Calculated properties

Sr3GaAs3 in Cmce
functional: r²SCAN+rVV10
centroid of the occupied As 4p PDOS (E_VBM = 0): -1.55 eV

C2H6Br2SSe in P21/c
functional: r²SCAN+rVV10
centroid of the occupied Br 4p PDOS (E_VBM = 0): -1.48 eV

Ba3GeP4 in Pnma
functional: r²SCAN+rVV10
centroid of the occupied P 3p PDOS (E_VBM = 0): -1.82 eV

CaPbMnSe3 in Cmcm
functional: r²SCAN+rVV10
centroid of the occupied Se 4p PDOS (E_VBM = 0): -2.01 eV